r2SCAN+U predicts that interstitial H in Ca2Nd2FeNb3O14 (P2/c) (remark: 4f moments left out) has a binding energy of a single interstitial H atom of -0.16 eV, a ΔV$_{rel}$(H_i) of 7.6 Å³ and a change in total magnetic moment of the cell on adding one H atom of 1 μB.